Calculated properties

Hg<sub>3</sub>S<sub>2</sub>Se in I-4m2 by r²SCAN => unit cell volume (12 atoms) 327.7 Å³, volume per atom 27.31 Å³
HfCo<sub>2</sub>NiSi<sub>5</sub> in P3m1 by PBEsol => unit cell volume (Z = 1) 123.6 Å³, volume per atom 13.73 Å³
double perovskite Ca<sub>2</sub>FeTaO<sub>6</sub> by r2SCAN+U => unit cell volume (Z = 2) 234.0 Å³
K3Rb3H4F2 in C2 by vdW-DF2 => unit cell volume 568.1 Å³, number of formula units Z 2
PdTeSe in Pmn21 by SCAN => unit cell volume 137.0 Å³, number of formula units Z 2
GaSb in P63/mmc by PET-OMat-S (machine-learned potential) => unit cell volume 97.82 Å³, number of atoms in the cell 4
La5PAs4 in Immm by PBEsol => unit cell volume 562.8 Å³, number of formula units Z 2, volume per atom 28.14 Å³
(PHI<sub>3</sub>)(PO<sub>2</sub>I<sub>2</sub>) in P1 by optB86b-vdW => unit cell volume 333.4 Å³, number of formula units Z 1, volume per atom 33.34 Å³